Simulation summary

According to HSE06, Zr2TiC2 in Immm, orthorhombic has an elastic Debye temperature θD of 591.9 K.
At the r²SCAN level, Mo6V2Ta in P-1, triclinic shows a bare conduction-electron plasma energy Ep of 6.91 eV, a minimum unscreened plasma energy over polarizations of 6.39 eV, a lowest volume plasmon energy Ep of 11.03 eV, a −ε′/ε″ (633 nm) of 0.10, a fraction of incident sunlight absorbed by an opaque specimen of 33 % and a luminous transmittance T_lum for a 10 nm thin film of 15 %.
According to PET-MAD-S 1.6 (machine-learned potential), Sr2Ag3In in Cm (at 1 GPa) has a wavenumber of the lowest-lying optical phonon at the Brillouin zone centre (negative if imaginary) of 57.96 cm⁻¹.
At the r²SCAN level, Hf6N in P-31m, trigonal shows a 450 nm reflectance of 52 %, a 550 nm reflectance of 54 %, a 633 nm reflectance of 49 % and a 650 nm reflectance of 50 %.
According to r²SCAN, NdSrH5 in I4_1md, tetragonal has a cell volume per atom of 12.4 Å³ per atom.
At the r²SCAN level, AlNiFeMn in F-43m, cubic shows a bare plasma frequency ωpl of 2.67 eV, a vF,rms of 2.61 ×10⁵ m/s, a resistivity–mean free path product (ρλ) of 20.1 ×10⁻¹⁶ Ω m² and a charge-current spin polarization Pj of 30 %.
According to DD-RSH-CAM, interstitial H (H(i)) in AuCuSe4 in P2_1/m, monoclinic has a (+1/0) thermodynamic transition level above the valence band edge of 0.38 eV and a (+1/0) thermodynamic transition level below the conduction band edge of 0.02 eV.
At the PBEsol level, NbRuPdCu in Pmmm shows a cell volume per atom of 14.0 Å³ per atom.
According to r2SCAN+rVV10 with HSE06 band edges, Sb replacing Se (Sb(Se)) in Nb2Se9 in P-1, triclinic (site 2i at 0.08 0.84 0.17, in the growth that favours it most) (remark: further charges may be stable) has an E_f(q = 0, EF = E_VBM) of 1.73 eV and an E_f(q = -1, EF = E_VBM) of 2.38 eV.
At the r²SCAN level, InP(110) contacted by WSi2 shows an energy per unit interface area of 1.64 J/m².
At the r²SCAN level, Ca2RuCu3Ga4 in P-4m2 shows a principal EFG component Vzz at the Ca site of -0.22 ×10²¹ V/m², an EFG asymmetry (Ca) of 0.11, a Ca quadrupolar coupling constant CQ (absolute value) of 0.221 MHz and a highest ν_NQR(Ca) of 0.047 MHz.
According to r²SCAN, AuPt8Ca3 in R3m, rhombohedral has a modulus of rigidity (G) of 65.5 GPa, a Young's modulus E of 172 GPa, a Poisson's ratio (μ) of 0.32, a mass density of 14.3 g/cm^3, a B of 156 GPa and a Ranganathan–Ostoja-Starzewski anisotropy index of 0.28.